Computed values

We ran DFT-r2SCAN on La$_2$PdAl$_2$ in C2/m and found that its worst-axis ρ$_{0λ}$ is 32.2 ×10⁻¹⁶ Ω m².
We ran r²SCAN and HSE06 on BaAg(SeO$_4$)$_2$ in P$\bar{1}$ and found that its frequency of the strongest IR mode is 781 cm-1, its intensity of the strongest IR band is 1614 km/mol, its combined IR intensity of all vibrational modes is 5879 km/mol and its largest ω$_{LO}$ among the polar modes is 925 cm-1.